{"compound": "cubic TmAu(110)/zinc-blende AlSb(110) stack", "method": "r2SCAN+rVV10", "remark": "this method failed a lab check: work of separation", "work of separation [J/m²]": 1.69}
{"compound": "fcc Pd(111)/trigonal BaMg2Sb2(0001) stack", "method": "r2SCAN+rVV10", "remark": "this method failed a lab check: work of separation", "work of separation [J/m²]": 2.34}
{"compound": "C49 ZrSi2(021)/rhombohedral Zr3O(10-11) stack", "method": "r2SCAN+rVV10", "work of separation [J/m²]": 3.20, "shortest film–substrate distance [Å]": 2.58, "contact potential difference Φ(ZrSi2) − Φ(Zr3O) [eV]": 1.67}
{"compound": "rhombohedral Bi(01-15)/monoclinic MgGeO3(110) stack", "method": "r2SCAN+rVV10", "remark": "this method failed a lab check: work of separation", "work of separation [J/m²]": 0.343}
{"compound": "tetragonal Bi2O2Se(101)/rhombohedral RbLuO2(0001) stack", "method": "r2SCAN+rVV10", "work of separation [J/m²]": 0.25, "shortest film–substrate distance [Å]": 3.18}
{"compound": "I-4 InPS4(100) on P63/mmc GaS(0001)", "method": "r2SCAN+rVV10", "work of separation [J/m²]": 0.137, "shortest film–substrate distance [Å]": 3.39, "interface dipole potential [eV]": -0.0286}
{"compound": "fcc Au(111)/hexagonal WC(11-20) stack", "method": "r2SCAN+rVV10", "work of separation [J/m²]": 3.08, "shortest film–substrate distance [Å]": 2.14, "contact potential difference Φ(Au) − Φ(WC) [eV]": 0.461}
{"compound": "hexagonal Li3As(0001)/hexagonal MoSe2(0001) stack", "method": "r2SCAN+rVV10", "work of separation [J/m²]": 0.399, "shortest film–substrate distance [Å]": 2.58, "interface dipole potential [eV]": -1.12}
{"compound": "orthorhombic Pd7Se4(100)/C15 YPt2(100) stack", "method": "r2SCAN+rVV10", "work of separation [J/m²]": 3.50, "shortest film–substrate distance [Å]": 2.62, "contact potential difference Φ(Pd7Se4) − Φ(YPt2) [eV]": 2.00}
{"compound": "fcc Cu(100)/cubic ZrB12(100) stack, coincidence cell 3", "method": "r2SCAN+rVV10", "work of separation [J/m²]": 3.40, "shortest film–substrate distance [Å]": 2.11, "contact potential difference Φ(Cu) − Φ(ZrB12) [eV]": -0.364}
{"compound": "CuPd(110)/anatase-structured TiO2(001)", "method": "r2SCAN+rVV10", "remark": "this method failed a lab check: a work of adhesion's change between two substrates", "work of separation [J/m²]": 1.26, "metal–substrate work of adhesion Wa (not exceeding 2σ_metal) [J/m²]": 1.26, "Young–Dupré contact angle [°]": 111}
{"compound": "zinc-blende ZnTe(111)B/rhombohedral Bi2GeTe4(0001) stack", "method": "r2SCAN+rVV10", "work of separation [J/m²]": 0.341, "shortest film–substrate distance [Å]": 2.71}
{"compound": "L12 ThRh3(100)/trigonal Nd2O2Se(01-11) stack", "method": "r2SCAN+rVV10", "remark": "this method failed a lab check: work of separation", "work of separation [J/m²]": 1.83}
{"compound": "cubic BaSe(100)/monoclinic BiO2(11-1) stack", "method": "r2SCAN+rVV10", "work of separation [J/m²]": 0.68, "shortest film–substrate distance [Å]": 2.67, "interface dipole potential [eV]": -0.65}
{"compound": "tetragonal CuInSe2(110)/cubic GaAs(110) stack", "method": "r2SCAN+rVV10", "work of separation [J/m²]": 1.35, "shortest film–substrate distance [Å]": 2.33, "interface dipole potential [eV]": 0.0986}
{"compound": "cubic YSb(100)/cubic CaO(100) stack, coincidence cell 2", "method": "r2SCAN+rVV10", "remark": "this method failed a lab check: work of separation", "work of separation [J/m²]": 0.639}
{"compound": "CuAu(101) on AlF3(11−20) (rhombohedral trifluoride structure)", "method": "r2SCAN+rVV10", "remark": "this method failed a lab check: a work of adhesion's change between two substrates", "work of separation [J/m²]": 0.28, "metal–substrate work of adhesion Wa (not exceeding 2σ_metal) [J/m²]": 0.28, "Young–Dupré contact angle [°]": 143}
{"compound": "Immm Na2PtO2(001) on P213 FeSi(110)", "method": "r2SCAN+rVV10", "work of separation [J/m²]": 1.23, "shortest film–substrate distance [Å]": 1.79, "interface dipole potential [eV]": -3.91}
{"compound": "tetragonal Ti5Te4(110)/cubic RbI(100) stack", "method": "r2SCAN+rVV10", "remark": "this method failed a lab check: work of separation", "work of separation [J/m²]": 0.296}
{"compound": "tetragonal MgSiAs2(101)/tetragonal CdGeAs2(101) stack, coincidence cell 2", "method": "r2SCAN+rVV10", "work of separation [J/m²]": 1.63, "shortest cross-interface distance d_min [Å]": 2.36, "interface dipole energy [eV]": -0.24}
{"compound": "C2/c Ta2O5(110) on I-42d AgGaSe2(101)", "method": "r2SCAN+rVV10", "work of separation [J/m²]": 0.73, "shortest film–substrate distance [Å]": 1.87, "interface dipole potential [eV]": -1.09}
{"compound": "F-43m BAs(111)A on F-43m BeS(111)B, fit 2", "method": "r2SCAN+rVV10", "work of separation [J/m²]": 2.70, "shortest cross-interface distance d_min [Å]": 1.99, "interface dipole energy [eV]": 0.77}
{"compound": "tetragonal MgF2(100)/tetragonal SrO2(001) stack", "method": "r2SCAN+rVV10", "work of separation [J/m²]": 0.247, "shortest film–substrate distance [Å]": 2.48, "interface dipole potential [eV]": 0.0717}
{"compound": "cubic CoSi(110)/cubic ScS(100) stack", "method": "r2SCAN+rVV10", "work of separation [J/m²]": 1.59, "shortest film–substrate distance [Å]": 2.44, "contact potential difference Φ(CoSi) − Φ(ScS) [eV]": 2.23}